Computed values

[N12] orthorhombic SrNiGe₂ (strontium nickel germanide) [Cmcm, no. 63], (001) surface, 8.3 Å slab: N(E) within ~0.2 eV of EF = 0.669 states/eV per atom
[r²SCAN] low clinoenstatite MgSiO₃, 300 K: third-order anharmonic force in classically sampled thermal configurations as a percent of the harmonic force = 13, percentage contribution of four-phonon processes to the scattering of heat-carrying phonons = 7, percentage of κ_lat carried by phonon coherences = 8
[r2SCAN+D4] orthorhombic LaAsTe [Pnma, no. 62]: modulus of elasticity in shear = 38 GPa, Young modulus = 95 GPa
[r2SCAN+rVV10] C6H5N2Cl [P-1]: distance between the nearest hydrogen and nitrogen atoms = 1.07 Å, distance between the nearest carbon and hydrogen atoms = 1.08 Å, distance between the nearest carbon and nitrogen atoms = 1.16 Å, smallest carbon–carbon separation d_min = 1.38 Å, distance between the nearest hydrogen and chlorine atoms = 1.90 Å